{"compound": "Sc3TiRh4AsTe3", "space_group": "Pm", "method": "r²SCAN, with independent particles", "film's extinction coefficient k at 365 nm": 2.39, "film's refractive index n at 365 nm": 2.50}
{"compound": "Co3Al2B2 (cobalt aluminum boride)", "space_group": "No. 65", "method": "r²SCAN, with independent particles", "film's extinction coefficient k at 365 nm": 1.68, "film's refractive index n at 365 nm": 2.67}
{"compound": "Th4BS3", "space_group": "No. 65", "method": "r²SCAN, with independent particles", "film's extinction coefficient k at 365 nm": 1.41, "film's refractive index n at 365 nm": 2.01}
{"compound": "PbHfO3", "space_group": "R3c", "method": "r²SCAN with the gap of HSE06, with independent particles", "film's extinction coefficient k at 365 nm": 0.00, "film's refractive index n at 365 nm": 2.53}
{"compound": "ScHf2Ir2PtSnBiTe", "space_group": "No. 44", "method": "r²SCAN with the gap of HSE06, with independent particles", "film's extinction coefficient k at 365 nm": 2.48, "film's refractive index n at 365 nm": 4.01}
{"compound": "SrPd4Sb2", "space_group": "P42/mnm", "method": "r²SCAN, with independent particles", "film's extinction coefficient k at 365 nm": 1.87, "film's refractive index n at 365 nm": 1.71}
{"compound": "intermetallic SrTl2", "space_group": "No. 194", "method": "r²SCAN, with independent particles", "film's extinction coefficient k at 365 nm": 2.67, "film's refractive index n at 365 nm": 1.45}
{"compound": "ZrTe5 (zirconium telluride)", "space_group": "No. 63", "method": "r²SCAN+rVV10, with independent particles", "film's extinction coefficient k at 365 nm": 1.81, "film's refractive index n at 365 nm": 2.80}